{"formula": "GdPt2Si", "sg": "Pnma, orthorhombic", "xc": "r2SCAN meta-GGA", "plasma frequency [eV]": 2.77, "rms Fermi velocity [×10⁵ m/s]": 3.78, "resistivity times mean free path [×10⁻¹⁶ Ω m²]": 25.6, "lowest plasma frequency [eV]": 2.36, "highest plasma frequency [eV]": 3.16, "resistivity times mean free path along best axis [×10⁻¹⁶ Ω m²]": 20.6}
{"formula": "YPt3Si", "sg": "P4mm, tetragonal", "xc": "r2SCAN meta-GGA", "mean Bader charge (Y) [e]": 1.91, "mean Bader charge (Pt) [e]": -1.19, "mean Bader charge (Si) [e]": 1.65}